Computed values

1. tin(II) fluoride in Cc, No. 9: r2SCAN + spin-orbit coupling spin-splitting energy ΔE (VB) 1 meV, valence-band spin-splitting coefficient α 0.07 eV Å, spin-orbit-induced spin splitting in the conduction band 3 meV, CB spin-splitting coefficient α 0.17 eV Å
2. SrB2O4 in P21/c: r2SCAN + spin-orbit coupling spin-splitting energy ΔE (VB) 0.00 meV, valence-band spin-splitting coefficient α 0.00 eV Å, spin-orbit-induced spin splitting in the conduction band 0.00 meV, CB spin-splitting coefficient α 0.00 eV Å
3. RbK3In2Cl6 in C2/m: r2SCAN + spin-orbit coupling spin-splitting energy ΔE (VB) 0.00 meV, valence-band spin-splitting coefficient α 0.00 eV Å, spin-orbit-induced spin splitting in the conduction band 0.00 meV, CB spin-splitting coefficient α 0.00 eV Å
4. RbAuI2Br in C2/m, No. 12: r2SCAN + spin-orbit coupling spin-splitting energy ΔE (VB) 0.00 meV, valence-band spin-splitting coefficient α 0.00 eV Å, spin-orbit-induced spin splitting in the conduction band 0.00 meV, CB spin-splitting coefficient α 0.00 eV Å
5. SrPbSe2 in P4/mmm, No. 123: r2SCAN + spin-orbit coupling spin-splitting energy ΔE (VB) 0.00 meV, valence-band spin-splitting coefficient α 0.00 eV Å, spin-orbit-induced spin splitting in the conduction band 0.00 meV, CB spin-splitting coefficient α 0.00 eV Å
6. RbTlS4 in P1, No. 1: r2SCAN + spin-orbit coupling spin-splitting energy ΔE (VB) 58 meV, spin-orbit-induced spin splitting in the conduction band 230 meV
7. SrCaBr4 in P2/m, No. 10: r2SCAN + spin-orbit coupling spin-splitting energy ΔE (VB) 0.00 meV, valence-band spin-splitting coefficient α 0.00 eV Å, spin-orbit-induced spin splitting in the conduction band 0.00 meV, CB spin-splitting coefficient α 0.00 eV Å
8. C15H18N2O4S in P-1, No. 2: r2SCAN + spin-orbit coupling spin-splitting energy ΔE (VB) 0.00 meV, valence-band spin-splitting coefficient α 0.00 eV Å, spin-orbit-induced spin splitting in the conduction band 0.00 meV, CB spin-splitting coefficient α 0.00 eV Å